Simulation summary

NbCrSi4 in C2/m was studied in DFT-r2SCAN, where its energy above hull equals 113 meV/atom, its cohesive energy equals 5.05 eV/atom, its states at Fermi level equals 0.33 per eV per atom, its unenhanced Sommerfeld coefficient equals 4.68 mJ/(mol K²) and its density equals 5.40 g/cm³. FePt3Zn2 in P4/mmm was studied in DFT-r2SCAN, where its energy above hull equals 53 meV/atom, its cohesive energy equals 4.59 eV/atom, its states at Fermi level equals 0.43 per eV per atom, its unenhanced Sommerfeld coefficient equals 6.12 mJ/(mol K²), its density equals 15.05 g/cm³ and its formation energy with spin-orbit coupling equals -0.453 eV/atom. Ta2Nb5Pd in I4/mmm was studied in DFT-r2SCAN, where its energy above hull equals 49 meV/atom, its cohesive energy equals 6.59 eV/atom, its states at Fermi level equals 0.95 per eV per atom, its unenhanced Sommerfeld coefficient equals 17.92 mJ/(mol K²), its density equals 11.07 g/cm³ and its formation energy with spin-orbit coupling equals -0.067 eV/atom. Within r2SCAN+U+rVV10, RbFe2Br8 in C2/m is found to have an energy above hull of 95 meV/atom, a states at Fermi level of 0.11 per eV per atom, an unenhanced Sommerfeld coefficient of 2.8 mJ/(mol K²) and a density of 3.70 g/cm³. Within DFT-r2SCAN, ScZrRhCu in F-43m is found to have an energy above hull of 58 meV/atom, a cohesive energy of 5.32 eV/atom, a states at Fermi level of 0.70 per eV per atom, an unenhanced Sommerfeld coefficient of 6.64 mJ/(mol K²) and a density of 7.31 g/cm³. Within DFT-r2SCAN, Rh2FeSi in I4/mmm is found to have an energy above hull of 51 meV/atom, a cohesive energy of 5.61 eV/atom, a states at Fermi level of 0.27 per eV per atom, an unenhanced Sommerfeld coefficient of 2.56 mJ/(mol K²) and a density of 9.32 g/cm³. Within DFT-r2SCAN, Ba2PdAgAl6 in R-3m is found to have an energy above hull of 38 meV/atom, a cohesive energy of 3.66 eV/atom, a states at Fermi level of 0.23 per eV per atom, an unenhanced Sommerfeld coefficient of 5.3 mJ/(mol K²) and a density of 4.58 g/cm³. Ni2ZnP in Pnma was studied in DFT-r2SCAN, where its energy above hull equals 30 meV/atom, its cohesive energy equals 3.93 eV/atom, its states at Fermi level equals 0.26 per eV per atom, its unenhanced Sommerfeld coefficient equals 2.44 mJ/(mol K²) and its density equals 7.44 g/cm³. Within DFT-r2SCAN, Fe2Ni3Al in Cmmm is found to have an energy above hull of 51 meV/atom, a cohesive energy of 4.73 eV/atom, a states at Fermi level of 0.51 per eV per atom, an unenhanced Sommerfeld coefficient of 7.26 mJ/(mol K²) and a density of 7.60 g/cm³. Within DFT-r2SCAN, Sc3Co2In in P4/mmm is found to have an energy above hull of 0.0 meV/atom, a cohesive energy of 4.40 eV/atom, a states at Fermi level of 0.33 per eV per atom, an unenhanced Sommerfeld coefficient of 4.68 mJ/(mol K²) and a density of 5.67 g/cm³. CaAcMg2 in Fm-3m was studied in DFT-r2SCAN, where its energy above hull equals 4 meV/atom, its cohesive energy equals 2.36 eV/atom, its states at Fermi level equals 0.95 per eV per atom, its unenhanced Sommerfeld coefficient equals 9.00 mJ/(mol K²), its density equals 3.90 g/cm³ and its formation energy with spin-orbit coupling equals -0.106 eV/atom. Within DFT-r2SCAN, Ni2IrSn in P4/mmm is found to have an energy above hull of 49 meV/atom, a cohesive energy of 5.02 eV/atom, a states at Fermi level of 0.57 per eV per atom, an unenhanced Sommerfeld coefficient of 5.40 mJ/(mol K²), a density of 12.97 g/cm³ and a formation energy with spin-orbit coupling of -0.088 eV/atom. Within r2SCAN+rVV10, CuZr4Te8 in F-43m is found to have an energy above hull of 39 meV/atom, a cohesive energy of 4.64 eV/atom, a states at Fermi level of 0.35 per eV per atom, an unenhanced Sommerfeld coefficient of 10.7 mJ/(mol K²), a density of 6.21 g/cm³ and a formation energy with spin-orbit coupling of -0.930 eV/atom. Within DFT-r2SCAN, PtAu in R-3m is found to have an energy above hull of 30 meV/atom, a cohesive energy of 4.52 eV/atom, a states at Fermi level of 0.82 per eV per atom, an unenhanced Sommerfeld coefficient of 3.86 mJ/(mol K²), a density of 19.94 g/cm³ and a formation energy with spin-orbit coupling of 0.022 eV/atom. Within DFT-r2SCAN, BaMn2N3 in Cmcm is found to have an energy above hull of 144 meV/atom, a cohesive energy of 4.41 eV/atom, a states at Fermi level of 0.27 per eV per atom, an unenhanced Sommerfeld coefficient of 3.78 mJ/(mol K²) and a density of 5.15 g/cm³. MnIrGe in Pnma was studied in DFT-r2SCAN, where its energy above hull equals 7 meV/atom, its cohesive energy equals 5.16 eV/atom, its states at Fermi level equals 0.22 per eV per atom, its unenhanced Sommerfeld coefficient equals 1.56 mJ/(mol K²), its density equals 11.63 g/cm³ and its formation energy with spin-orbit coupling equals -0.400 eV/atom.